We ran r2SCAN and HSE06 on BaBiRuO6 (P312) and found that its largest longitudinal e is 0.35 C/m², its largest longitudinal d is 5.6 pC/N, its largest shear d is 12.0 pC/N, its size of hydrostatic d is 0.0 pC/N, its largest longitudinal g is 34.4 mV m/N and its largest thickness coupling k2 is 0.4 %.
When ZnBe2S3 (Fdd2) is calculated with r²SCAN, the largest longitudinal e is 0.11 C/m², the largest longitudinal d is 0.8 pC/N, the largest shear d is 1.3 pC/N, the size of hydrostatic d is 0.0 pC/N, the largest longitudinal g is 11.0 mV m/N and the largest thickness coupling k2 is 0.1 %.
When ordered InAs0.5P0.5 (I-42d) is calculated with r2SCAN+rVV10 and r2SCAN, the largest longitudinal e is 0.02 C/m², the largest longitudinal d is 0.2 pC/N, the largest shear d is 0.5 pC/N, the size of hydrostatic d is 0.0 pC/N, the largest longitudinal g is 2.0 mV m/N and the largest thickness coupling k2 is 0.0 %.
When tetragonal perovskite TiSnO3 (P4mm) is calculated with r²SCAN, the largest longitudinal e is 4.39 C/m², the largest longitudinal d is 73.7 pC/N, the largest shear d is 175 pC/N, the size of hydrostatic d is 28.7 pC/N, the largest longitudinal g is 186 mV m/N and the largest thickness coupling k2 is 34.6 %.
We ran r2SCAN+rVV10 and r2SCAN on ordered MoSe1.5S0.5 (P-6m2) and found that its largest longitudinal e is 0.00 C/m², its largest longitudinal d is 0.0 pC/N, its largest shear d is 0.0 pC/N, its size of hydrostatic d is 0.0 pC/N, its largest longitudinal g is 0.1 mV m/N and its largest thickness coupling k2 is 0.0 %.
When CsCN7 (P212121) is calculated with r²SCAN, the largest longitudinal e is 0.03 C/m², the size of hydrostatic d is 0.0 pC/N, the largest thickness coupling k2 is 0.1 %, the largest clamped film e31f is 0.07 C/m² and the largest harvesting figure is 0.12 GPa.
When La2Bi4O9 (C2) is calculated with r²SCAN, the largest longitudinal e is 1.77 C/m², the largest longitudinal d is 24.0 pC/N, the largest shear d is 56.4 pC/N, the size of hydrostatic d is 6.2 pC/N, the largest longitudinal g is 59.5 mV m/N and the largest thickness coupling k2 is 7.0 %.
We ran r²SCAN on stannite Cu2CdGeS4 and found that its largest longitudinal e is 0.27 C/m², its largest longitudinal d is 3.2 pC/N, its largest shear d is 6.7 pC/N, its size of hydrostatic d is 0.0 pC/N, its largest longitudinal g is 33.2 mV m/N and its largest thickness coupling k2 is 0.5 %.
When Zn2TiON2 (Cmc21) is calculated with r²SCAN, the largest longitudinal e is 1.11 C/m², the largest longitudinal d is 5.8 pC/N, the largest shear d is 10.7 pC/N, the size of hydrostatic d is 2.7 pC/N, the largest longitudinal g is 54.1 mV m/N and the largest thickness coupling k2 is 4.6 %.
When MgZrPt2Sb2 (I-42d) is calculated with r²SCAN, the largest longitudinal e is 0.26 C/m², the largest longitudinal d is 2.0 pC/N, the largest shear d is 4.7 pC/N, the size of hydrostatic d is 0.0 pC/N, the largest longitudinal g is 9.9 mV m/N and the largest thickness coupling k2 is 0.2 %.
We ran r²SCAN on Zn3(BO3)(PO4) (Cm) and found that its largest longitudinal e is 1.08 C/m², its largest longitudinal d is 11.7 pC/N, its largest shear d is 19.4 pC/N, its size of hydrostatic d is 2.4 pC/N, its largest longitudinal g is 115 mV m/N and its largest thickness coupling k2 is 7.3 %.
We ran r²SCAN on SrMg2MoN4 (Pmn21) and found that its largest longitudinal e is 0.76 C/m², its largest longitudinal d is 7.3 pC/N, its largest shear d is 17.3 pC/N, its size of hydrostatic d is 2.0 pC/N, its largest longitudinal g is 68.7 mV m/N and its largest thickness coupling k2 is 3.3 %.
When BN (F-43m) is calculated with r²SCAN, the largest longitudinal e is 1.11 C/m², the largest longitudinal d is 1.2 pC/N, the largest shear d is 2.1 pC/N, the size of hydrostatic d is 0.0 pC/N, the largest longitudinal g is 18.8 mV m/N and the largest thickness coupling k2 is 2.0 %.
We ran r2SCAN+U and HSE06 on FeSc2TiO6 (P1) and found that its largest longitudinal e is 1.43 C/m², its largest longitudinal d is 6.4 pC/N, its largest shear d is 8.3 pC/N, its size of hydrostatic d is 5.3 pC/N, its largest longitudinal g is 32.9 mV m/N and its largest thickness coupling k2 is 3.9 %.
We ran r2SCAN+U and HSE06 on LiFeP2O7 (P21) and found that its largest longitudinal e is 0.31 C/m², its largest longitudinal d is 2.9 pC/N, its largest shear d is 4.7 pC/N, its size of hydrostatic d is 3.8 pC/N, its largest longitudinal g is 43.3 mV m/N and its largest thickness coupling k2 is 1.3 %.
We ran r²SCAN on AlSiP (R3m) and found that its largest longitudinal e is 0.04 C/m², its largest longitudinal d is 0.4 pC/N, its largest shear d is 0.9 pC/N, its size of hydrostatic d is 0.2 pC/N, its largest longitudinal g is 4.5 mV m/N and its largest thickness coupling k2 is 0.0 %.
We ran r2SCAN+rVV10 and r2SCAN on Ag4ZrSe4 (I-42m) and found that its largest longitudinal e is 0.26 C/m², its size of hydrostatic d is 0.0 pC/N and its largest clamped film e31f is 0.46 C/m².